Compound & Symmetry & Case & Theory & Remark & Result & experiment \\
\hline
RuMnY2Si2 & #115 & - & r²SCAN & - & nearest neighbours (Mn–Si) 2.48 Å; nearest neighbours (Ru–Si) 2.48 Å; nearest neighbours (Y–Si) 2.97 Å & - \\
TlRb2SbO4 & #44 & - & r²SCAN & - & lowest optical phonon at the zone centre (negative if imaginary) -48.57 cm⁻¹; mean electronic relative permittivity 3.346; long-wavelength refractive index (mean over directions) 1.829 & - \\
Ir5Co3 & #65 & - & r²SCAN & - & largest spin moment within a sphere 2.05 μB & - \\
ScCa2NaCl8 & #10 & - & r²SCAN+rVV10 & - & mean Bader basin volume (Na) 9.2 Å³; mean Bader basin volume (Ca) 13.2 Å³; mean Bader basin volume (Sc) 9.7 Å³; mean Bader basin volume (Cl) 32.9 Å³ & - \\
SnIrTiLi & #216 & - & r²SCAN & - & lowest optical phonon at the zone centre (negative if imaginary) 168.7 cm⁻¹; mean electronic relative permittivity 17.78; long-wavelength refractive index (mean over directions) 4.216; birefringence (extraordinary less ordinary index) 0.000 & - \\
In2Ge3Sb2 & #6 & - & r²SCAN+rVV10 & - & energy above competing phases 58 meV/atom; cohesive energy 3.35 eV/atom; states at Fermi level 0.03 per eV per atom & - \\
La2MnFeO6 & P-1 & - & r²SCAN+U & - & bulk over shear modulus 2.90; longitudinal sound speed 6.06 km/s; transverse sound speed 2.94 km/s; mean sound speed 3.31 km/s; Debye temperature 431 K; minimum lattice thermal conductivity 1.3 W/(m K) & - \\
Al14Mg13 & #229 & - & r²SCAN & - & electrons outside the atoms per formula unit 5.25 & - \\
In4Mg2Sr & #139 & - & r²SCAN & - & mean Bader charge (Sr) 1.33 e; mean Bader charge (In) -0.91 e & - \\
Sr2As2O2Te3 & C2/m & - & SevenNet-l3i5 (machine-learned potential) & without LO-TO splitting & highest zone-center phonon frequency 602 cm-1 & - \\
SnCdO3 & #167 & biaxially strained by +1% in the (0001) plane & r²SCAN & - & lattice constant a 5.626 Å; lattice constant c 13.70 Å; density 7.403 g/cm³; mean distance to the nearest neighbour 2.102 Å; shortest distance from Sn to its first shell of neighbours 2.076 Å; longest distance from Sn to its first shell of neighbours 2.076 Å & unstrained SnCdO3 (perovskite type, Pnma): density = 7.615 g/cm³ (X-ray cell volume) \\
DyCe3Rb4S8 & #166 & - & r²SCAN+rVV10 & - & mean electron effective mass 1.00 m_e & - \\
GaIn2P2Sb & #119 & - & GGA-PBEsol & - & volume 26 Å³/atom & - \\
bilayer with GaTe on top of MoSTe & - & - & r²SCAN+rVV10 with HSE06 band edges & this method failed a lab check: barrier for holes & hole barrier from the lower sheet into the upper 0.853 eV & - \\
Mn2TaSi & #225 & - & HSE & - & spin polarisation near the Fermi level -99.88 % & - \\
TcPuB4 & #55 & - & r²SCAN & - & mean Bader charge (Pu) 1.55 e; mean Bader charge (Tc) 0.39 e; mean Bader charge (B) -0.48 e & - \\